Computed values

GGA-PBEsol gives F$_6$Fr$_2$RhTl (Fm-3m) a unit cell volume (40 atoms) of 787.5 Å³. MACE-MPA-0 (machine-learned potential) gives WMoSi4 (I41/amd) a unit cell volume (24 atoms) of 324.8 Å³. r²SCAN+rVV10 predicts that BaNd$_2$O$_{10}$Ti$_3$ (P2$_1$/m) (remark: it relaxed far from the starting structure) has a unit cell volume (Z = 4) of 832.6 Å³ and a volume per atom of 13.01 Å³. PET-MAD-S 1.6 (machine-learned potential) predicts that barium chromate (I4$_1$/a) has a unit cell volume of 374.3 Å³ and a number of formula units Z of 4. r²SCAN predicts that AgLa$_6$Si$_2$ (Immm) has a unit cell volume of 1117 Å³, a number of atoms in the cell of 36 and a volume per atom of 31.02 Å³. PET-OMAD-S (machine-learned potential) gives HfMoS$_8$Sn$_2$ (C2/m) a unit cell volume (24 atoms) of 535.2 Å³ and a volume per atom of 22.30 Å³. PET-OMAD-S (machine-learned potential) predicts that NbRh$_2$Ta$_5$ (P-4m2) has a unit cell volume (8 atoms) of 133.7 Å³. r²SCAN+rVV10 gives AgCuNiSn (R3m) a unit cell volume (hexagonal axes, 24 atoms) of 358.3 Å³. r²SCAN predicts that WCrO6 (Imma) has a unit cell volume (32 atoms) of 455.4 Å³. r²SCAN gives Pb$_5$Si$_2$Sn (I-4) a unit cell volume of 555.5 Å³, a number of atoms in the cell of 16 and a volume per atom of 34.72 Å³. r²SCAN+U gives BiMnVO5 (P-1) a unit cell volume of 219.8 Å³ and a number of formula units Z of 2. r²SCAN predicts that C$_4$Hf$_3$Sc (Cmmm) has a unit cell volume (16 atoms) of 200.3 Å³ and a volume per atom of 12.52 Å³.